Re₃S₄Br [P2₁/c] / r2SCAN shifted to the HSE06 gap / computed offset of the absorption onset above the band gap: 0.07 eV / optical absorption edge at 10 μm⁻¹ (direct transitions only): 3.00 eV / direct absorption coefficient at 589 nm: 0.00 per μm / ideal solar cell efficiency for a 0.5 μm thick absorber with direct absorption only: 11.0 %
Ti₂Pt₂GaSb [I4̄2d] / r2SCAN shifted to the HSE06 gap / computed offset of the absorption onset above the band gap: 0.36 eV / optical absorption edge at 10 μm⁻¹ (direct transitions only): 2.13 eV / direct absorption coefficient at 589 nm: 9.3 per μm / ideal solar cell efficiency for a 0.5 μm thick absorber with direct absorption only: 20.7 %
LiHgI [Cmcm] / r2SCAN+rVV10 shifted to the HSE06 gap / computed offset of the absorption onset above the band gap: 1.53 eV / optical absorption edge at 10 μm⁻¹ (direct transitions only): 3.43 eV / direct absorption coefficient at 589 nm: 0.028 per μm / ideal solar cell efficiency for a 0.5 μm thick absorber with direct absorption only: 2.2 %
Cs₂PtTe₂ [Immm] / r2SCAN+rVV10 shifted to the HSE06 gap / computed offset of the absorption onset above the band gap: 0.65 eV / optical absorption edge at 10 μm⁻¹ (direct transitions only): 2.79 eV / direct absorption coefficient at 589 nm: 0.00 per μm / ideal solar cell efficiency for a 0.5 μm thick absorber with direct absorption only: 9.7 %
Mo₃SeCl₇ [P3m1] / r2SCAN+U+rVV10 shifted to the HSE06 gap / computed offset of the absorption onset above the band gap: 0.07 eV / optical absorption edge at 10 μm⁻¹ (direct transitions only): 3.09 eV / direct absorption coefficient at 589 nm: 0.00 per μm / ideal solar cell efficiency for a 0.5 μm thick absorber with direct absorption only: 12.7 %
Bi₃AlS₆ [Cmc2₁] / r2SCAN+rVV10 shifted to the HSE06 gap / computed offset of the absorption onset above the band gap: 0.22 eV / optical absorption edge at 10 μm⁻¹ (direct transitions only): 2.61 eV / direct absorption coefficient at 589 nm: 0.00 per μm / ideal solar cell efficiency for a 0.5 μm thick absorber with direct absorption only: 12.2 %
KCoTiSe₃ [P2₁/m] / r2SCAN shifted to the HSE06 gap / computed offset of the absorption onset above the band gap: 0.11 eV / optical absorption edge at 10 μm⁻¹ (direct transitions only): 1.23 eV / direct absorption coefficient at 589 nm: 29 per μm / ideal solar cell efficiency for a 0.5 μm thick absorber with direct absorption only: 25.6 %
K₄V₂S₇ [C2/m] / r2SCAN+rVV10 shifted to the HSE06 gap / computed offset of the absorption onset above the band gap: 0.03 eV / optical absorption edge at 10 μm⁻¹ (direct transitions only): 2.07 eV / ideal solar cell efficiency for a 0.5 μm thick absorber with direct absorption only: 25.5 %
Ba₄Ru₃O₁₀ [Cmce] / r2SCAN shifted to the HSE06 gap / computed offset of the absorption onset above the band gap: 0.00 eV / optical absorption edge at 10 μm⁻¹ (direct transitions only): 1.63 eV / direct absorption coefficient at 589 nm: 45 per μm / ideal solar cell efficiency for a 0.5 μm thick absorber with direct absorption only: 30.5 %
NaNpSeS [R3m] / r2SCAN+rVV10 shifted to the HSE06 gap / computed offset of the absorption onset above the band gap: 0.09 eV / optical absorption edge at 10 μm⁻¹ (direct transitions only): 1.68 eV / ideal solar cell efficiency for a 0.5 μm thick absorber with direct absorption only: 28.1 %
NiGa₂MoO₆ [C2/c] / r2SCAN+U shifted to the HSE06 gap / computed offset of the absorption onset above the band gap: 0.17 eV / optical absorption edge at 10 μm⁻¹ (direct transitions only): 3.29 eV / direct absorption coefficient at 589 nm: 0.13 per μm / ideal solar cell efficiency for a 0.5 μm thick absorber with direct absorption only: 9.9 %
BaRh₂F₁₂ [P1̄] / r2SCAN+rVV10 shifted to the HSE06 gap / computed offset of the absorption onset above the band gap: 0.02 eV / optical absorption edge at 10 μm⁻¹ (direct transitions only): 2.04 eV / direct absorption coefficient at 589 nm: 25 per μm / ideal solar cell efficiency for a 0.5 μm thick absorber with direct absorption only: 15.2 %
K₂Zr₇Cl₁₈ [P1̄] / r2SCAN+rVV10 shifted to the HSE06 gap / computed offset of the absorption onset above the band gap: 0.03 eV / optical absorption edge at 10 μm⁻¹ (direct transitions only): 1.21 eV / direct absorption coefficient at 589 nm: 0.00 per μm / ideal solar cell efficiency for a 0.5 μm thick absorber with direct absorption only: 26.1 %
RbZn₂SbH₂ [Cmcm] / r2SCAN shifted to the HSE06 gap / computed offset of the absorption onset above the band gap: 0.82 eV / optical absorption edge at 10 μm⁻¹ (direct transitions only): 3.55 eV / direct absorption coefficient at 589 nm: 0.00 per μm / ideal solar cell efficiency for a 0.5 μm thick absorber with direct absorption only: 4.3 %
Sr₃ZrV₂O₉ [C2] / r2SCAN+U shifted to the HSE06 gap / computed offset of the absorption onset above the band gap: 0.74 eV / optical absorption edge at 10 μm⁻¹ (direct transitions only): 2.99 eV / direct absorption coefficient at 589 nm: 0.00 per μm / ideal solar cell efficiency for a 0.5 μm thick absorber with direct absorption only: 3.9 %
TlSr₂AtO₆ [R3] / r2SCAN shifted to the HSE06 gap with spin–orbit coupling / computed offset of the absorption onset above the band gap: 0.84 eV / optical absorption edge at 10 μm⁻¹ (direct transitions only): 2.30 eV / direct absorption coefficient at 589 nm: 0.00 per μm / ideal solar cell efficiency for a 0.5 μm thick absorber with direct absorption only: 9.4 %
C₆H₄BrNO₃ [P2₁/c] / r2SCAN+rVV10 shifted to the HSE06 gap / computed offset of the absorption onset above the band gap: 0.05 eV / optical absorption edge at 10 μm⁻¹ (direct transitions only): 2.40 eV / direct absorption coefficient at 589 nm: 0.00 per μm / ideal solar cell efficiency for a 0.5 μm thick absorber with direct absorption only: 15.3 %
KCuSe [Cmcm] / r2SCAN+rVV10 shifted to the HSE06 gap / computed offset of the absorption onset above the band gap: 0.10 eV / optical absorption edge at 10 μm⁻¹ (direct transitions only): 2.69 eV / direct absorption coefficient at 589 nm: 0.00 per μm / ideal solar cell efficiency for a 0.5 μm thick absorber with direct absorption only: 9.7 %
CsGeSb [P3m1] / r2SCAN+rVV10 shifted to the HSE06 gap / computed offset of the absorption onset above the band gap: 0.08 eV / optical absorption edge at 10 μm⁻¹ (direct transitions only): 1.62 eV / direct absorption coefficient at 589 nm: 22 per μm / ideal solar cell efficiency for a 0.5 μm thick absorber with direct absorption only: 5.9 %
PbMnCl₆ [R3̄m] / r2SCAN+U+rVV10 shifted to the HSE06 gap / computed offset of the absorption onset above the band gap: 0.13 eV / optical absorption edge at 10 μm⁻¹ (direct transitions only): 2.30 eV / direct absorption coefficient at 589 nm: 1.0 per μm / ideal solar cell efficiency for a 0.5 μm thick absorber with direct absorption only: 19.1 %
K2UPu2S6 [C2/m] / r2SCAN+rVV10 shifted to the HSE06 gap / computed offset of the absorption onset above the band gap: 0.30 eV / optical absorption edge at 10 μm⁻¹ (direct transitions only): 2.79 eV / direct absorption coefficient at 589 nm: 0.00 per μm / ideal solar cell efficiency for a 0.5 μm thick absorber with direct absorption only: 10.2 %
PSe [C2/m] / r2SCAN+rVV10 shifted to the HSE06 gap / computed offset of the absorption onset above the band gap: 0.72 eV / optical absorption edge at 10 μm⁻¹ (direct transitions only): 2.92 eV / direct absorption coefficient at 589 nm: 0.86 per μm / ideal solar cell efficiency for a 0.5 μm thick absorber with direct absorption only: 15.4 %
Cu₅PdCl₁₂ [P1̄] / r2SCAN+rVV10 shifted to the HSE06 gap / computed offset of the absorption onset above the band gap: 0.02 eV / optical absorption edge at 10 μm⁻¹ (direct transitions only): 2.97 eV / direct absorption coefficient at 589 nm: 0.00 per μm / ideal solar cell efficiency for a 0.5 μm thick absorber with direct absorption only: 13.5 %
BaSiAs₂ [I4̄2d] / r2SCAN+rVV10 shifted to the HSE06 gap / computed offset of the absorption onset above the band gap: 0.98 eV / optical absorption edge at 10 μm⁻¹ (direct transitions only): 2.64 eV / direct absorption coefficient at 589 nm: 1.2 per μm / ideal solar cell efficiency for a 0.5 μm thick absorber with direct absorption only: 13.2 %